Compound; Symmetry; Functional; Cohesive energy with spin-orbit coupling [eV/atom]
LiTaO3; P4mm, #99; r²SCAN; 6.37
PtSO4; C2/c, #15; r²SCAN; 4.20